DFT results

* SrMgSi (Pnma), holes: r²SCAN+SOC (remark: The undoped crystal's own electrons and holes change the coefficient by 10 μV/K or more up to 10¹⁸ per cm³ at 300 K, up to 10¹⁹ at 600 K and up to 10²⁰ at 900 K, and the second set's often at heavier doping and lower temperature too. Those values, of which some even have their sign reversed, hang on the gap, and on giving electrons and holes the same relaxation time. r2SCAN usually makes a gap too narrow. HSE06 gives these bands a gap of 0.35 eV) largest ratio of power factor to scattering time at 300 K 7.2 ×10¹⁰ W/(m K² s), largest ratio of power factor to scattering time at 600 K 22 ×10¹⁰ W/(m K² s), largest ratio of power factor to scattering time at 900 K 37 ×10¹⁰ W/(m K² s)
* As2Se3 (arsenic selenide) (R-3m, #166), holes: HSE06+SOC largest ratio of power factor to scattering time at 300 K 25 ×10¹⁰ W/(m K² s), largest ratio of power factor to scattering time at 600 K 59 ×10¹⁰ W/(m K² s), largest ratio of power factor to scattering time at 900 K 88 ×10¹⁰ W/(m K² s)
* BaPtS2 (Cmcm), holes: r²SCAN+SOC (remark: The undoped crystal's own electrons and holes change the coefficient by 10 μV/K or more up to 10¹⁹ per cm³ at 300 K, up to 10²⁰ at 600 K and up to 10²⁰ at 900 K, and the second set's often at heavier doping and lower temperature too. Those values, of which some even have their sign reversed, hang on the gap, and on giving electrons and holes the same relaxation time. r2SCAN usually makes a gap too narrow. HSE06 gives these bands a gap of 0.92 eV) largest ratio of power factor to scattering time at 300 K 23 ×10¹⁰ W/(m K² s), largest ratio of power factor to scattering time at 600 K 40 ×10¹⁰ W/(m K² s), largest ratio of power factor to scattering time at 900 K 43 ×10¹⁰ W/(m K² s)
* Ag4O4STe (P2_13, #198), electrons as charge carriers: r²SCAN+SOC largest ratio of power factor to scattering time at 300 K 2.3 ×10¹⁰ W/(m K² s), largest ratio of power factor to scattering time at 600 K 6.3 ×10¹⁰ W/(m K² s), largest ratio of power factor to scattering time at 900 K 11 ×10¹⁰ W/(m K² s)
* LiO2Ta (P6_3/mmc, #194), electrons as charge carriers: HSE06+SOC largest ratio of power factor to scattering time at 300 K 12 ×10¹⁰ W/(m K² s), largest ratio of power factor to scattering time at 600 K 29 ×10¹⁰ W/(m K² s), largest ratio of power factor to scattering time at 900 K 45 ×10¹⁰ W/(m K² s)
* Cs2F4Hg (I4/mmm, #139), holes: HSE06+SOC largest ratio of power factor to scattering time at 300 K 24 ×10¹⁰ W/(m K² s), largest ratio of power factor to scattering time at 600 K 51 ×10¹⁰ W/(m K² s), largest ratio of power factor to scattering time at 900 K 68 ×10¹⁰ W/(m K² s)
* AuPSr2 (P2_1/m, #11), holes: r²SCAN+SOC (remark: The undoped crystal's own electrons and holes change the coefficient by 10 μV/K or more up to 10¹⁹ per cm³ at 900 K, and the second set's often at heavier doping and lower temperature too. Those values hang on the gap, and on giving electrons and holes the same relaxation time. r2SCAN usually makes a gap too narrow. HSE06 gives these bands a gap of 1.18 eV) largest ratio of power factor to scattering time at 300 K 19 ×10¹⁰ W/(m K² s), largest ratio of power factor to scattering time at 600 K 44 ×10¹⁰ W/(m K² s), largest ratio of power factor to scattering time at 900 K 58 ×10¹⁰ W/(m K² s)
* Ba2H3NO6 (P-62m, #189), electrons as charge carriers: r²SCAN+SOC (remark: The electrons are so heavy that they may hop rather than move in bands, which the calculation assumes) largest ratio of power factor to scattering time at 300 K 5.8 ×10¹⁰ W/(m K² s), largest ratio of power factor to scattering time at 600 K 8.9 ×10¹⁰ W/(m K² s), largest ratio of power factor to scattering time at 900 K 9.3 ×10¹⁰ W/(m K² s)
* beta-zinc diphosphide, electrons as charge carriers: HSE06+SOC largest ratio of power factor to scattering time at 300 K 16 ×10¹⁰ W/(m K² s), largest ratio of power factor to scattering time at 600 K 36 ×10¹⁰ W/(m K² s), largest ratio of power factor to scattering time at 900 K 52 ×10¹⁰ W/(m K² s)
* BiSb3Te6 (R-3m), electrons: HSE06+SOC maximum power factor divided by relaxation time at 600 K with a Seebeck coefficient magnitude of at least 100 μV/K 10 ×10¹⁰ W/(m K² s), maximum power factor divided by relaxation time at 900 K with a Seebeck coefficient magnitude of at least 100 μV/K 13 ×10¹⁰ W/(m K² s)
* PSbSr2Zn (P2_1/m, #11), electrons as charge carriers: HSE06+SOC largest ratio of power factor to scattering time at 300 K 13 ×10¹⁰ W/(m K² s), largest ratio of power factor to scattering time at 600 K 28 ×10¹⁰ W/(m K² s), largest ratio of power factor to scattering time at 900 K 40 ×10¹⁰ W/(m K² s)
* AlCuS4Zn2 (I-42m, #121), holes: r²SCAN+SOC largest ratio of power factor to scattering time at 300 K 15 ×10¹⁰ W/(m K² s), largest ratio of power factor to scattering time at 600 K 34 ×10¹⁰ W/(m K² s), largest ratio of power factor to scattering time at 900 K 41 ×10¹⁰ W/(m K² s)
* wurtzite beryllium selenide, electrons as charge carriers: r²SCAN+SOC maximum power factor divided by relaxation time at 300 K with a Seebeck coefficient magnitude of at least 100 μV/K 48 ×10¹⁰ W/(m K² s)
* Ag2BaGeSSe3 (P1, #1), holes: HSE06+SOC largest ratio of power factor to scattering time at 300 K 2.7 ×10¹⁰ W/(m K² s), largest ratio of power factor to scattering time at 600 K 7.3 ×10¹⁰ W/(m K² s), largest ratio of power factor to scattering time at 900 K 13 ×10¹⁰ W/(m K² s)
* MgO3Zn2 (Imm2, #44), holes: r²SCAN+SOC largest ratio of power factor to scattering time at 300 K 17 ×10¹⁰ W/(m K² s), largest ratio of power factor to scattering time at 600 K 45 ×10¹⁰ W/(m K² s), largest ratio of power factor to scattering time at 900 K 68 ×10¹⁰ W/(m K² s)
* WGe2 (tungsten digermanide) (Pnma, #62), electrons as charge carriers: HSE06+SOC largest ratio of power factor to scattering time at 300 K 2.7 ×10¹⁰ W/(m K² s), largest ratio of power factor to scattering time at 600 K 8.3 ×10¹⁰ W/(m K² s), largest ratio of power factor to scattering time at 900 K 14 ×10¹⁰ W/(m K² s)